Calculated properties

r2SCAN meta-GGA gives magnesium titanium phosphate (MgTi4(PO4)6) in No. 148 a constant-volume specific heat capacity at 298 K of 0.710 J/(g K).

PET-OMat-S+D3(BJ) (machine-learned potential) predicts that BiAu4Na2Rb6Sb3 in No. 8 has a polycrystalline transverse sound velocity of 1.075 km/s and a Debye temperature from elastic wave velocities of 111.0 K.

r2SCAN meta-GGA predicts that NiMg5 in No. 51 has an average partial charge on magnesium by Bader partitioning of 0.91 e and an average partial charge on nickel by Bader partitioning of -4.56 e.

r2SCAN meta-GGA gives Al in place of Si at the interface of IrSi(001) on Si(111) (1.3×10¹⁴ per cm²) (remark: another sort of site lies lower; the contact is strongly strained; an idealized interface; this method failed its lab check) a segregation energy relative to bulk silicon of -1.48 eV, a ΔE_seg (IrSi bulk → interface) of -0.40 eV and an impurity energy in bulk IrSi relative to bulk silicon of -1.08 eV.

r²SCAN+rVV10 with HSE06 band edges gives the cubic Cu(111)/hexagonal Si3N4(0001) contact (remark: this method failed a lab check: a barrier's change between two metals on one substrate) a Schottky barrier to the conduction band of 4.22 eV and a Schottky barrier to the valence band of 1.57 eV.

r2SCAN meta-GGA gives Cu3Pt2 in No. 12 a ΔE_f of -0.14 eV/atom.

r²SCAN+U predicts that BaCo(PO4)F in P212121 has a paramagnetic Curie–Weiss temperature of -14 K.

r2SCAN meta-GGA gives ScY6Se8 in No. 225 a Δ_SC of 0.057 meV, a London magnetic penetration depth of 56 nm, a coherence length in the superconducting state of 1700 nm, an electronic specific heat coefficient γ including electron-phonon enhancement of 20 mJ/(K² mol of formula units), a N(E_F) for both spins of 0.39 per eV per atom and a plasma energy ħω_p of 4.2 eV.

r2SCAN meta-GGA predicts that Mg4KPAs2 in No. 123 (remark: without LO-TO splitting) has a highest Γ-point phonon frequency of 328 cm-1.

r2SCAN meta-GGA gives V2Hf2GeSi in No. 99 a Ge 4p electron count per atom (filled states) of 3.2, a normalized first moment of the occupied Ge 4p projected density of states about E_F of -3.28 eV, a Si 3p electron count per atom (filled states) of 3.1 and a normalized first moment of the occupied Si 3p projected density of states about E_F of -3.23 eV.

r2SCAN meta-GGA gives Al2Pt7Ba3 in No. 166 a shear modulus of 43.5 GPa, an E of 115 GPa, a Poisson ratio of 0.32, a density of 12.4 g cm⁻³, an inverse volume compressibility of 110 GPa and a universal anisotropy of 0.18.

r2SCAN meta-GGA predicts that the (100) surface of Bi2Te2Se in No. 11 (12.3 Å slab) has a surface ionization potential of 5.21 eV.